At the DFT-r2SCAN level, the Mo 3d core level of rutile MoO2 [P42/mnm] (reference: molybdenum, in space group 229) shows a XPS binding energy referenced to E$_F$ of 229.70 eV, a core-level binding energy shift of 1.80 eV, an initial-state term of the binding energy shift ΔE$_B$ of 1.11 eV and a core-level shift due to final-state effects of 0.68 eV.
At the DFT-r2SCAN level, N 1s core electrons in ordered Zr$_{0.125}$Ti$_{0.875}$N [Fm-3m, #225] (reference: TiN, in space group 225) shows a XPS binding energy referenced to E$_F$ of 397.18 eV, a core-level binding energy shift of 0.01 eV, an initial-state term of the binding energy shift ΔE$_B$ of -0.01 eV and a core-level shift due to final-state effects of 0.02 eV.
At the DFT-r2SCAN level, Zr 3d core electrons in Zr$_2$Al$_4$C$_5$ [R-3m, #166] (reference: zirconium, in space group 194) shows a XPS binding energy referenced to E$_F$ of 179.25 eV, a core-level binding energy shift of 0.45 eV, an initial-state term of the binding energy shift ΔE$_B$ of -0.25 eV and a core-level shift due to final-state effects of 0.70 eV.